Simulation summary

niobium(II) oxide in Pm3̄m, No. 221 | DFT (PBE) | total spin moment 0.00 μB per formula unit
LaAsOS2 in P21/c | DFT (PBE) | total spin moment 0.00 μB per formula unit
Mn3Ga in Fm-3m | BEEF-vdW (remark: not the ground state) | total spin moment 3.99 μB per formula unit
Sn₄Pd₄EuSr in P4mm, No. 99 | DFT (PBEsol) (remark: another spin order may be lower) | total spin moment 6.92 μB per formula unit
Co₃LuPu₄ in I4/mcm, No. 140 | DFT (PBEsol) (remark: doubtful; another spin order may be lower) | total spin moment 19.78 μB per formula unit
Nb₂ZrC₃ in P3̄m1, No. 164 | DFT (r2SCAN) | total spin moment 0.00 μB per formula unit
Ge₃Si in P4̄m2, No. 115 | hybrid DFT (HSE06) | total spin moment 0.00 μB per formula unit
CuMgGe in P4/nmm, No. 129 | r2SCAN+rVV10 | total spin moment 0.00 μB per formula unit
TcPdBr₆ in C2/m, No. 12 | r2SCAN+rVV10 | total spin moment 0.00 μB per formula unit
Co₃V₂ in I4/mmm, No. 139 | DFT (LDA) (remark: another spin order may be lower) | total spin moment 1.62 μB per formula unit
Gd₂SiCl₂ in P3̄m1, No. 164 | r2SCAN+rVV10 | total spin moment 0.00 μB per formula unit
diiron triselenide in Pmmn, No. 59 | DFT (PBE) | total spin moment 0.00 μB per formula unit
Ca₄GeI₄ in C2/m, No. 12 | r2SCAN+rVV10 | total spin moment 0.00 μB per formula unit
Li2Be2O3 in C2/m | DFT (r2SCAN) | total spin moment 0.00 μB per formula unit
Bi₂Sr₃BaO in I4mm, No. 107 | r2SCAN+rVV10 | total spin moment 0.00 μB per formula unit
gammas-lithium iron orthosilicate | r2SCAN+U | total spin moment 0.00 μB per formula unit